Simulation summary

Formula; Space group; Method; Result
Fe2O(BO3); P21/c; r²SCAN+U; "average volume of iron atoms by Bader partitioning 8.6 Å^3; average volume of boron atoms by Bader partitioning 1.6 Å^3; average volume of oxygen atoms by Bader partitioning 12.7 Å^3"
Mg2Au3Ga; P-3m1; r2SCAN; "average volume of magnesium atoms by Bader partitioning 5.6 Å^3; average volume of gold atoms by Bader partitioning 25.8 Å^3; average volume of gallium atoms by Bader partitioning 14.3 Å^3"